Computed values

Compound & Space group & Method & Result \\
\hline
Zn4SSeTe2 & I-42m & PBEsol & C13 47.38 GPa; C33 81.05 GPa; C44 35.73 GPa; Poisson's ratio (Hill) 0.302; longitudinal sound velocity vl (polycrystalline) 4.200 km s⁻¹; speed of sound (shear waves, polycrystal) 2.237 km s⁻¹ \\
cristobalite-He II (HeSiO2) & - & r2SCAN & shortest Si–O distance 1.60 Å; shortest He–O distance 2.89 Å \\
AcCdCr2O8 & I-4m2 & r2SCAN+U shifted to the HSE06 gap & theoretical offset of the absorption onset above the band gap 0.13 eV; direct absorption onset at α = 10 μm⁻¹ 2.01 eV; direct contribution to the absorption coefficient at 589 nm 37 per μm; photovoltaic efficiency limit of a 0.5 μm film from direct optical transitions 21.2 % \\
Y2MgPd9 & P4/mmm & r2SCAN & orbital-resolved DOS at EF for Y 4d (eV⁻¹ per Y atom) 0.45; orbital-resolved DOS at EF for Pd 4d (eV⁻¹ per Pd atom) 0.67 \\